Q: What does r2SCAN give for intermetallic HfZr3Ni2 (#99)?
A: The atomic volume is 18.3 Å³/atom.